{"compound": "Cd2SiGeN4", "space_group": "I-4", "method": "PBEsol+D3(BJ)", "unit-cell volume (16 atoms) [Å³]": 194.1}
{"compound": "Nb2Pt2InAl", "space_group": "Pm", "method": "r²SCAN", "unit-cell volume (24 atoms) [Å³]": 463.2}
{"compound": "Ti2WP2", "space_group": "P4/mbm", "method": "r²SCAN", "unit-cell volume [Å³]": 140.8, "number of formula units Z": 2}
{"compound": "RbBaTiTaO6", "space_group": "Cmc21", "method": "r²SCAN", "unit-cell volume (80 atoms) [Å³]": 1094}
{"compound": "K4RuO5", "space_group": "C2", "method": "r²SCAN", "unit-cell volume (20 atoms) [Å³]": 358.6}
{"compound": "CuPt-ordered InGaSb2", "space_group": "R3m", "method": "GGA-PBEsol", "unit-cell volume (hexagonal axes, 12 atoms) [Å³]": 389.2}
{"compound": "GaAl4As5", "space_group": "I-4m2", "method": "DFT-LDA", "unit-cell volume (20 atoms) [Å³]": 446.4}
{"compound": "CaYPdAg", "space_group": "F-43m", "method": "r²SCAN", "unit-cell volume [Å³]": 361.1, "number of formula units Z": 4}
{"compound": "ThAu2Cd", "space_group": "Fm-3m", "method": "r²SCAN", "unit-cell volume (Z = 4) [Å³]": 359.8}
{"compound": "LuScO2Cl2", "space_group": "P4mm", "method": "optB88-vdW", "unit-cell volume (Z = 1) [Å³]": 96.45, "volume per atom [Å³]": 16.07}
{"compound": "SiGe", "space_group": "R-3m", "method": "GFN1-xTB (tight binding)", "unit-cell volume (hexagonal axes) [Å³]": 276.5, "number of atoms in the cell": 12}
{"compound": "W2NbAl", "space_group": "P42/mmc", "method": "PET-OMAD-S (machine-learned potential)", "unit-cell volume (8 atoms) [Å³]": 125.8}